Calculated properties

InFeF6 [P-1] | SevenNet-l3i5 (machine-learned potential) | conventional cell volume (8 atoms): 121.7 Å³
ScCu5 [F-43m] | DFT-LDA | conventional cell volume (24 atoms): 301.4 Å³ | volume per atom: 12.56 Å³
H4Si6CO12 [R-3m] | r2SCAN meta-GGA | conventional cell volume (hexagonal axes): 2378 Å³ | number of formula units Z: 6
PtGaAl [Cmce] | r2SCAN meta-GGA | conventional cell volume (Z = 8): 402.0 Å³ | volume per atom: 16.75 Å³
Cd3ZnSeS3 [Pmm2] | PET-OMat-S+D3(BJ) (machine-learned potential) | conventional cell volume: 195.9 Å³ | number of formula units Z: 1 | volume per atom: 24.48 Å³
Sm3CuSnS7 [P63] | r2SCAN meta-GGA | conventional cell volume: 533.3 Å³ | number of formula units Z: 2 | volume per atom: 22.22 Å³
MoReS3Te [P3m1] | PBE+D3(BJ) | conventional cell volume: 110.8 Å³ | number of atoms in the cell: 6
tin [P43212] | SCAN+rVV10 | conventional cell volume: 363.3 Å³ | number of atoms in the cell: 12
SrPd3CuAg [P63/mmc] | MACE-MPA-0 (machine-learned potential) | conventional cell volume: 231.2 Å³ | number of formula units Z: 2
Mg4Sb2O [I4/mmm] | GGA-PBEsol | conventional cell volume: 267.5 Å³ | number of atoms in the cell: 14
Ti6CuAlGa [P-6] | GGA-PBEsol | conventional cell volume: 142.6 Å³ | number of formula units Z: 1 | volume per atom: 15.84 Å³
Fr2KLuI6 [Fm-3m] | r2SCAN meta-GGA | conventional cell volume: 2002 Å³ | number of atoms in the cell: 40